ZrNb4Ir5 (space group P4/mmm) by r2SCAN meta-GGA => field gradient Vzz (Zr) -7.49 ×10²¹ V/m², field gradient's asymmetry (Zr) 0.00, quadrupole coupling size (Zr) 31.9 MHz, highest NQR line (Zr) 9.56 MHz
Heusler AlTiFe2 by r2SCAN meta-GGA => energy of formation -0.26 eV/atom